Gd2MnFe2 in Immm, under an applied pressure of 5 GPa / GGA-PBEsol / maximum distance from Gd to its first-shell neighbors 3.244 Å / (V − V0)/V0 -4.150 %